Fe$_4$Co (R$\bar{3}$m) by SevenNet-l3i5 (machine-learned potential) -> volume of the conventional unit cell (hexagonal axes) 176.8 Å³, number of formula units Z 3
CaHgF4 (P4/mmm) by PBEsol -> volume of the conventional unit cell 82.97 Å³, number of formula units Z 1
ordered Sn$_{0.75}$Ge$_{0.25}$Se (Cm) by r2SCAN -> volume of the conventional unit cell 527.8 Å³, number of atoms in the cell 16
BaZrSn$_2$O$_6$ (P4mm) by OFR2 -> volume of the conventional unit cell 142.1 Å³, number of atoms in the cell 10, volume per atom 14.21 Å³
LiVCoAl (F-43m) by revPBE0 -> volume of the conventional unit cell 186.4 Å³, number of atoms in the cell 16
AlIBr$_2$ (P3$_1$12) by r2SCAN -> volume of the conventional unit cell (12 atoms) 348.7 Å³
MgGeP2 (P-4m2) by PBEsol -> volume of the conventional unit cell 87.24 Å³, number of atoms in the cell 4
Ag$_2$HgSiS$_2$Se$_2$ (Fmm2) by r2SCAN -> volume of the conventional unit cell (Z = 4) 772.0 Å³, volume per atom 24.13 Å³
Ni$_3$ZrO$_5$ (Cm) by r²SCAN+U -> volume of the conventional unit cell 192.1 Å³, number of formula units Z 2
BaCa2PAs (P4mm) by PBE -> volume of the conventional unit cell (Z = 1) 183.6 Å³, volume per atom 36.72 Å³
iridium triiodide (C2/m) by r²SCAN+rVV10 -> volume of the conventional unit cell (Z = 4) 524.2 Å³
Na$_2$Hg$_2$GeSn (P$\bar{6}$m2) by PBEsol -> volume of the conventional unit cell 139.1 Å³, number of formula units Z 1
GeB$_3$ (Imma) by r2SCAN -> volume of the conventional unit cell 680.3 Å³, number of formula units Z 16
GdTeSe$_2$O (P4/nmm) by LDA+U -> volume of the conventional unit cell 215.0 Å³, number of formula units Z 2
AgAlSe$_2$ (R$\bar{3}$m) by HSE06 -> volume of the conventional unit cell (hexagonal axes, 12 atoms) 241.1 Å³, volume per atom 20.09 Å³
Ba$_3$BAsS$_7$ (Pnma) by r²SCAN+rVV10 -> volume of the conventional unit cell (48 atoms) 1249 Å³, volume per atom 26.03 Å³